Computed values

Fe5Si3 [Cmmm] / r2SCAN / resistivity times mean free path along worst axis 174 ×10⁻¹⁶ Ω m²
MnCuZn2 [P4/mmm] / r2SCAN / resistivity times mean free path along worst axis 11.6 ×10⁻¹⁶ Ω m²